DFT results

Q: What does r2SCAN give for Gd2HfO5 (Cmcm)?
A: The unit cell volume (32 atoms) is 512.6 Å³.

Task: estimate the r2SCAN result for Zr9C (No. 182).
Answer: unit cell volume (Z = 2) 438.2 Å³